Simulation summary

1. calcium squarate (CaC4O4) (C2/m), gap: HSE06, wavelength: 589, thickness: 500: r2SCAN with independent particles and HSE06's gap, where absorption reaches 1 per μm (remark: by direct transitions alone, 0.18 eV above the indirect gap) E(α = 1 μm⁻¹) 3.92 eV